PbTlSeCl (space group P4/mmm) by HSE06 -> theoretical band gap 0.45 eV